DFT results

When Ca4SeS3 (P2/c) is calculated with r2SCAN, the heat capacity at constant volume (50 K) is 37.6 J/(mol K), the heat capacity at constant volume (100 K) is 113.6 J/(mol K), the heat capacity at constant volume (200 K) is 170.4 J/(mol K), the heat capacity at constant volume (298 K) is 185.6 J/(mol K), the heat capacity at constant volume (600 K) is 196.0 J/(mol K) and the heat capacity at constant volume (1000 K) is 198.4 J/(mol K).
When CaRh₂Ge₂ (No. 139) is calculated with r2SCAN, the heat capacity at constant volume (50 K) is 29.0 J/(mol K), the heat capacity at constant volume (100 K) is 75.0 J/(mol K), the heat capacity at constant volume (200 K) is 108.0 J/(mol K), the heat capacity at constant volume (298 K) is 116.5 J/(mol K), the heat capacity at constant volume (600 K) is 122.5 J/(mol K) and the heat capacity at constant volume (1000 K) is 124.0 J/(mol K).
We ran r2SCAN on Ag₂S₂O₇ (No. 2) and found that its heat capacity at constant volume (50 K) is 68 J/(mol K), its heat capacity at constant volume (100 K) is 110 J/(mol K), its heat capacity at constant volume (200 K) is 157 J/(mol K), its heat capacity at constant volume (298 K) is 189 J/(mol K), its heat capacity at constant volume (600 K) is 239 J/(mol K) and its heat capacity at constant volume (1000 K) is 258 J/(mol K).
When CaCuAs (No. 194) is calculated with r2SCAN, the heat capacity at constant volume (50 K) is 22.2 J/(mol K), the heat capacity at constant volume (100 K) is 49.8 J/(mol K), the heat capacity at constant volume (200 K) is 66.9 J/(mol K), the heat capacity at constant volume (298 K) is 71.1 J/(mol K), the heat capacity at constant volume (600 K) is 73.8 J/(mol K) and the heat capacity at constant volume (1000 K) is 74.4 J/(mol K).
When K₆CdF₈ (No. 225) is calculated with r2SCAN, the heat capacity at constant volume (50 K) is 96 J/(mol K), the heat capacity at constant volume (100 K) is 225 J/(mol K), the heat capacity at constant volume (200 K) is 322 J/(mol K), the heat capacity at constant volume (298 K) is 350 J/(mol K), the heat capacity at constant volume (600 K) is 368 J/(mol K) and the heat capacity at constant volume (1000 K) is 372 J/(mol K).
We ran r2SCAN on Pt5TlSi (P4/mmm) and found that its heat capacity at constant volume (50 K) is 80.5 J/(mol K), its heat capacity at constant volume (100 K) is 128.8 J/(mol K), its heat capacity at constant volume (200 K) is 158.2 J/(mol K), its heat capacity at constant volume (298 K) is 166.6 J/(mol K), its heat capacity at constant volume (600 K) is 172.2 J/(mol K) and its heat capacity at constant volume (1000 K) is 173.6 J/(mol K).
We ran r2SCAN on ErAgW₂O₈ (No. 12) and found that its heat capacity at constant volume (50 K) is 53 J/(mol K), its heat capacity at constant volume (100 K) is 110 J/(mol K), its heat capacity at constant volume (200 K) is 186 J/(mol K), its heat capacity at constant volume (298 K) is 227 J/(mol K), its heat capacity at constant volume (600 K) is 275 J/(mol K) and its heat capacity at constant volume (1000 K) is 289 J/(mol K).
When Ni₃Te₂ (No. 11) is calculated with r2SCAN, the heat capacity at constant volume (50 K) is 43.0 J/(mol K), the heat capacity at constant volume (100 K) is 87.5 J/(mol K), the heat capacity at constant volume (200 K) is 113.0 J/(mol K), the heat capacity at constant volume (298 K) is 119.0 J/(mol K), the heat capacity at constant volume (600 K) is 123.5 J/(mol K) and the heat capacity at constant volume (1000 K) is 124.0 J/(mol K).